Q: What does r2SCAN+rVV10 give for the cubic LiZn(100)/rhombohedral BaSiF6(10-10) interface (remark: this method failed a lab check: work of separation)?
A: The interface separation energy is 0.38 J/m².